Formula & Symmetry & System & Theory & Result \\
\hline
Ca2InMoO6 & P21/c & - & r2SCAN+U & volume per atom 12.4 Å3/atom \\
SnAl2O5 & P2/m & temperature: 300, grain: 20 & r²SCAN & κph ∥ c (300 K, BTE, r2SCAN) 16.47 W/m-K \\